First-principles data

HSE06+SOC gives holes in scheelite WCaO$_{4}$ a highest power factor over relaxation time (300 K) of 18 ×10¹⁰ W/(m K² s), a highest power factor over relaxation time (600 K) of 30 ×10¹⁰ W/(m K² s) and a highest power factor over relaxation time (900 K) of 33 ×10¹⁰ W/(m K² s). HSE06+SOC predicts that holes in beta-Al2TiO5 (space group Cmcm) has a highest power factor over relaxation time (300 K) of 6.5 ×10¹⁰ W/(m K² s), a highest power factor over relaxation time (600 K) of 21 ×10¹⁰ W/(m K² s) and a highest power factor over relaxation time (900 K) of 33 ×10¹⁰ W/(m K² s). HSE06+SOC gives free carriers (electrons) in antiperovskite Sr$_{3}$GeO (space group Pnma, orthorhombic) a highest power factor over relaxation time (with a coefficient of at least 100 microvolt per K, 300 K) of 4.4 ×10¹⁰ W/(m K² s). r2SCAN+SOC gives electrons in Bi2Ga4O9 (space group Pbam) a highest power factor over relaxation time (300 K) of 4.0 ×10¹⁰ W/(m K² s), a highest power factor over relaxation time (600 K) of 12 ×10¹⁰ W/(m K² s) and a highest power factor over relaxation time (900 K) of 20 ×10¹⁰ W/(m K² s). HSE06+SOC predicts that conduction electrons in davanite (K<sub>2</sub>TiSi<sub>6</sub>O<sub>15</sub>) (remark: The electrons are so heavy that they may hop rather than move in bands, which the calculation assumes) has a highest power factor over relaxation time (300 K) of 1.7 ×10¹⁰ W/(m K² s), a highest power factor over relaxation time (600 K) of 1.4 ×10¹⁰ W/(m K² s) and a highest power factor over relaxation time (900 K) of 1.2 ×10¹⁰ W/(m K² s). HSE06+SOC predicts that holes in In$_{5}$AgSe$_{4}$S$_{4}$ (space group P-42m, tetragonal) has a highest power factor over relaxation time (300 K) of 21 ×10¹⁰ W/(m K² s), a highest power factor over relaxation time (600 K) of 40 ×10¹⁰ W/(m K² s) and a highest power factor over relaxation time (900 K) of 51 ×10¹⁰ W/(m K² s). HSE06+SOC gives holes in ordered AgGa$_{0.5}$Al$_{0.5}$Se$_{2}$ (space group I-4, tetragonal) a highest power factor over relaxation time (with a coefficient of at least 100 microvolt per K, 300 K) of 9.4 ×10¹⁰ W/(m K² s). r2SCAN+SOC gives holes in YCu4In (space group F-43m) (remark: The undoped crystal's own electrons and holes change the coefficient by 10 μV/K or more up to 10²⁰ per cm³ at 300 K, up to 10²¹ at 600 K and up to 10²¹ at 900 K, and the second set's often at heavier doping and lower temperature too. Those values hang on the overlap, and on giving electrons and holes the same relaxation time. r2SCAN can close a real gap. HSE06 gives these bands no gap) a highest power factor over relaxation time (300 K) of 20 ×10¹⁰ W/(m K² s), a highest power factor over relaxation time (600 K) of 75 ×10¹⁰ W/(m K² s) and a highest power factor over relaxation time (900 K) of 110 ×10¹⁰ W/(m K² s). r2SCAN+SOC gives holes in BiBaBS$_{4}$ (space group C2/m, monoclinic) a highest power factor over relaxation time (300 K) of 6.1 ×10¹⁰ W/(m K² s), a highest power factor over relaxation time (600 K) of 12 ×10¹⁰ W/(m K² s) and a highest power factor over relaxation time (900 K) of 15 ×10¹⁰ W/(m K² s). HSE06+SOC gives holes in CaZnAsO$_{5}$H (space group P2$_{1}$2$_{1}$2$_{1}$, orthorhombic) a highest power factor over relaxation time (300 K) of 14 ×10¹⁰ W/(m K² s), a highest power factor over relaxation time (600 K) of 20 ×10¹⁰ W/(m K² s) and a highest power factor over relaxation time (900 K) of 21 ×10¹⁰ W/(m K² s). HSE06+SOC gives holes in stannite ZnCu$_{2}$SiS$_{4}$ (space group I-42m, tetragonal) a highest power factor over relaxation time (with a coefficient of at least 100 microvolt per K, 300 K) of 11 ×10¹⁰ W/(m K² s). HSE06+SOC gives holes in SnCaO$_{3}$ (space group Imma, orthorhombic) a highest power factor over relaxation time (300 K) of 24 ×10¹⁰ W/(m K² s), a highest power factor over relaxation time (600 K) of 44 ×10¹⁰ W/(m K² s) and a highest power factor over relaxation time (900 K) of 49 ×10¹⁰ W/(m K² s).